Q: What does r2SCAN meta-GGA give for Ta12O29(PO4) [C2]?
A: The E_hull is 25 meV/atom, the cohesive energy of the solid is 7.18 eV atom⁻¹, the D(EF) is 0.18 per eV per atom, the bare linear specific-heat coefficient γb is 19.8 mJ/(mol K²), the crystallographic density Dx is 7.26 g cm⁻³ and the DFT+SOC formation energy is -2.993 eV atom⁻¹.

Task: estimate the r2SCAN meta-GGA result for Y4RuSn [C2/c].
Answer: E_hull 58 meV/atom, cohesive energy of the solid 4.85 eV atom⁻¹, D(EF) 0.76 per eV per atom, bare linear specific-heat coefficient γb 10.74 mJ/(mol K²), crystallographic density Dx 5.69 g cm⁻³ and DFT+SOC formation energy -0.509 eV atom⁻¹